W2TiSe6 (P-6m2) by PBEsol+DMFT → electronic specific-heat coefficient γ 1.944 mJ/(mol K²)
CrIn2SbO8 (Cmmm), with the lattice vectors of MoIn2SbO8 by PBEsol+DMFT → electronic specific-heat coefficient γ 56.54 mJ/(mol K²)